| Crystal | Functional | Remark | Result |
|---|---|---|---|
| ZnTe:Cu,Cl ([Cu] = 10^15.87 cm⁻³, [Cl] = 10^16 cm⁻³) grown at 475 °C with anion share 1 | Our DFT code (r2SCAN) | - | log₁₀ of the hole density in cm⁻³ 17.86; acceptor depth 0.0873 eV; decimal logarithm of the solubility in atoms per cubic centimetre 20.08; supersaturation Δμ 0.355 eV |
| 10% CdTe-alloyed ZnTe:As (N_As = 10^16.6 cm⁻³, T_growth = 500 °C, anion share = 0.5) | Our DFT code (r2SCAN) | - | log₁₀ of the hole density in cm⁻³ 16.85; supersaturation Δμ -0.764 eV |
| crystal of silicon grown at 900 °C with gallium impurities at a density of 10^19.55 cm⁻³ | VASP (PBEsol) | - | log₁₀ of the hole density in cm⁻³ 19.55; log10(compensating charge concentration [cm^-3]) 12.96; decimal logarithm of the solubility in atoms per cubic centimetre 19.88 |
| ZnSe:Na,Be ([Na] = 10^17.7 cm⁻³, [Be] = 10^16 cm⁻³) grown at 875 °C with anion share 0.9 | Our DFT code (r2SCAN) | - | log₁₀ of the hole density in cm⁻³ 17.65; acceptor depth 0.0820 eV; supersaturation Δμ -0.320 eV |
| WSe2, doped with 10^20.7 cm⁻³ Nb, grown at 900 °C with anion share 0.5 | VASP (PBEsol with hybrid band edges) | - | log₁₀ of the hole density in cm⁻³ 20.70; decimal logarithm of the solubility in atoms per cubic centimetre 20.69; supersaturation Δμ 0.00688 eV |
| 15% ZnSe-alloyed ZnTe:Li (N_Li = 10^16.12 cm⁻³, T_growth = 800 °C, anion share = 0.9) | VASP (PBEsol with hybrid band edges) | - | log₁₀ of the hole density in cm⁻³ 16.88; log10(compensating charge concentration [cm^-3]) 14.34; decimal logarithm of the solubility in atoms per cubic centimetre 20.63; supersaturation Δμ -0.993 eV |
| WS2 (dopant: Nb, doping density: 10^20.61/cm³, growth: 1100 °C at anion share 0.8) | Our DFT code (r2SCAN) | - | log₁₀ of the hole density in cm⁻³ 20.61; supersaturation Δμ -0.200 eV |
| crystal of GaP with beryllium doping of 10^15.3 per cm³, thermally annealed at 550 °C following 1000 °C growth at anion share 0.57 under hydrogen at 10^−1 bar | VASP (PBEsol) | - | log₁₀ of the hole density in cm⁻³ 15.28; log10(compensating charge concentration [cm^-3]) 13.93; supersaturation Δμ -1.75 eV |
| CuI (dopant: Li, doping density: 10^16/cm³, growth: 200 °C at anion share 0.69) | VASP (PBEsol with hybrid band edges) | - | log₁₀ of the hole density in cm⁻³ 18.53; acceptor depth 0.150 eV; log10(compensating charge concentration [cm^-3]) 16.51; supersaturation Δμ -0.485 eV |
| crystal of GaP with beryllium doping of 10^17 per cm³, thermally annealed at 550 °C following 720 °C growth at anion share 0.3 under hydrogen at 10^−1 bar | VASP (PBEsol with hybrid band edges) | - | log₁₀ of the hole density in cm⁻³ 16.98; supersaturation Δμ -0.741 eV |
| CuInSe2, doped with 10^18.5 cm⁻³ Mg, grown at 550 °C with anion share 1 and copper share 1 | VASP (PBEsol) | - | log₁₀ of the hole density in cm⁻³ 20.83; acceptor depth 0.0386 eV; supersaturation Δμ -0.436 eV |
| crystal of MoS2 with niobium doping of 10^20.7 per cm³, thermally annealed at 425 °C following 925 °C growth at anion share 0.7 under hydrogen at 10^−3.5 bar | VASP (PBEsol with hybrid band edges) | hydrogen from H2 or its compound with the anion, whichever gives it the lower chemical potential | log₁₀ of the hole density in cm⁻³ 20.70; decimal logarithm of the solubility in atoms per cubic centimetre 20.44; supersaturation Δμ 0.285 eV |
| SnSe (dopant: Na, doping density: 10^18.7/cm³, growth: 550 °C at anion share 1) | VASP (PBEsol with hybrid band edges) | - | log₁₀ of the hole density in cm⁻³ 19.33; acceptor depth 0.00163 eV; log10(compensating charge concentration [cm^-3]) 14.63; decimal logarithm of the solubility in atoms per cubic centimetre 20.16; supersaturation Δμ -0.412 eV |
| crystal of GaAs with zinc doping of 10^18.75 per cm³, thermally annealed at 350 °C following 550 °C growth at anion share 0.5 under hydrogen at 10^−3.5 bar | HSE (33% exact exchange) defect energies in mass action | - | log₁₀ of the hole density in cm⁻³ 18.75; log10(compensating charge concentration [cm^-3]) 12.96; supersaturation Δμ -0.202 eV |
| AlSb (dopant: Ge, doping density: 10^18.5/cm³, growth: 900 °C at anion share 0) | VASP (PBEsol with hybrid band edges) | - | log₁₀ of the hole density in cm⁻³ 18.49; acceptor depth 0.0310 eV; decimal logarithm of the solubility in atoms per cubic centimetre 20.16; supersaturation Δμ -0.576 eV |
| AlSb (dopant: Zn, doping density: 10^19.95/cm³, growth: 550 °C at anion share 0.8) | VASP (PBEsol) | - | log₁₀ of the hole density in cm⁻³ 19.95; acceptor depth 0.0303 eV; supersaturation Δμ -0.136 eV |
| annealed Al-doped Ge (Al content 10^18.65 cm⁻³, growth temperature 900 °C, hydrogen pressure during growth 10^−1.5 bar, annealing temperature 725 °C) | VASP (PBEsol with hybrid band edges) | - | log₁₀ of the hole density in cm⁻³ 18.65; decimal logarithm of the solubility in atoms per cubic centimetre 20.46; supersaturation Δμ -0.847 eV |
| solid solution of 20 mol% GaAs in GaP, Mg-doped at a level of 10^19.2 cm⁻³, grown under hydrogen (10^−1.5 bar, 725 °C, anion share 0) and thermally annealed at 375 °C | VASP (PBEsol with hybrid band edges) | - | log₁₀ of the hole density in cm⁻³ 17.45; decimal logarithm of the solubility in atoms per cubic centimetre 17.19; supersaturation Δμ 0.372 eV |
| solid solution of 40 mol% ZnS in ZnSe, Li-doped at a level of 10^17 cm⁻³, grown under hydrogen (10^−1 bar, 825 °C, anion share 1) and thermally annealed at 500 °C | Our DFT code (r2SCAN) | hydrogen from H2 or its compound with the anion, whichever gives it the lower chemical potential | log₁₀ of the hole density in cm⁻³ 17.12; decimal logarithm of the solubility in atoms per cubic centimetre 20.08; supersaturation Δμ -1.12 eV |
| aluminum-doped 4H-SiC with a doping concentration of 10^17.5 cm⁻³, annealed at 1200 °C after growth at 1200 °C, an anion share of 1 and a hydrogen pressure of 10^−1 bar | VASP (PBEsol) | hydrogen from H2 or its compound with the anion, whichever gives it the lower chemical potential | log₁₀ of the hole density in cm⁻³ 17.09; supersaturation Δμ -0.976 eV |
| WS2 with 5% MoS2, doped with 10^20.46 cm⁻³ Nb, grown at 900 °C with anion share 0.7 | VASP (PBEsol) | - | log₁₀ of the hole density in cm⁻³ 20.46; supersaturation Δμ -0.195 eV |
| GaAs, doped with 10^19.9 cm⁻³ Be, grown at 1000 °C with anion share 0.75 and 10^−1 bar of hydrogen, annealed at 550 °C | VASP (PBEsol) | - | log₁₀ of the hole density in cm⁻³ 19.90; log10(compensating charge concentration [cm^-3]) 16.58; decimal logarithm of the solubility in atoms per cubic centimetre 20.93; supersaturation Δμ -0.678 eV |
| BP, doped with 10^19 cm⁻³ Be, grown at 1100 °C with anion share 0.2 | VASP (PBEsol) | - | log₁₀ of the hole density in cm⁻³ 18.87; acceptor depth 0.0710 eV; supersaturation Δμ -0.327 eV |
| solid solution of 30 mol% AlAs in GaAs, Zn-doped at a level of 10^19.65 cm⁻³, grown under hydrogen (10^−1 bar, 900 °C, anion share 0.6) and thermally annealed at 400 °C | HSE (33% exact exchange) defect energies in mass action | - | log₁₀ of the hole density in cm⁻³ 19.65; log10(compensating charge concentration [cm^-3]) 16.96; decimal logarithm of the solubility in atoms per cubic centimetre 19.94; supersaturation Δμ -0.134 eV |
| 35% AlSb-alloyed GaSb:Ge (N_Ge = 10^19.38 cm⁻³, T_growth = 700 °C, anion share = 0) | HSE (33% exact exchange) defect energies in mass action | - | log₁₀ of the hole density in cm⁻³ 19.38; decimal logarithm of the solubility in atoms per cubic centimetre 20.14; supersaturation Δμ -0.339 eV |
| 4H-SiC, doped with 10^18.9 cm⁻³ Al, grown at 1525 °C with anion share 0 | Our DFT code (r2SCAN) | - | log₁₀ of the hole density in cm⁻³ 18.16; acceptor depth 0.160 eV; supersaturation Δμ -0.530 eV |
| ZnTe (dopant: P, doping density: 10^18.85/cm³, growth: 1000 °C at anion share 0.7) | HSE (33% exact exchange) defect energies in mass action | - | log₁₀ of the hole density in cm⁻³ 18.85; log10(compensating charge concentration [cm^-3]) 13.92 |
| ZnTe, doped with 10^19.22 cm⁻³ P, grown at 1000 °C with anion share 0.2 | VASP (PBEsol with hybrid band edges) | - | log₁₀ of the hole density in cm⁻³ 19.20; log10(compensating charge concentration [cm^-3]) 17.94; supersaturation Δμ -0.0919 eV |
| solid solution of 50 mol% GaP in GaAs, Be-doped at a level of 10^18.3 cm⁻³, grown under hydrogen (10^−1 bar, 720 °C, anion share 0.75) and thermally annealed at 550 °C | VASP (PBEsol) | - | log₁₀ of the hole density in cm⁻³ 18.23; acceptor depth 0.0297 eV; log10(compensating charge concentration [cm^-3]) 13.95; supersaturation Δμ -0.709 eV |
| Si, doped with 10^19.1 cm⁻³ Ga and 10^20 cm⁻³ Sn, grown at 900 °C | Our DFT code (r2SCAN) | - | log₁₀ of the hole density in cm⁻³ 19.10; decimal logarithm of the solubility in atoms per cubic centimetre 20.09; supersaturation Δμ 0.0724 eV |
| crystal of silicon grown at 1000 °C with aluminum impurities at a density of 10^19 cm⁻³ | HSE with exchange set by host (25% Si, 33% Ge) | - | log₁₀ of the hole density in cm⁻³ 19.00; acceptor depth 0.0413 eV; supersaturation Δμ -0.135 eV |
| GaSb (dopant: Si, doping density: 10^18.5/cm³, growth: 400 °C at anion share 0.67) | VASP (PBEsol with hybrid band edges) | - | log₁₀ of the hole density in cm⁻³ 18.50; log10(compensating charge concentration [cm^-3]) 15.82; decimal logarithm of the solubility in atoms per cubic centimetre 18.82; supersaturation Δμ -0.0880 eV |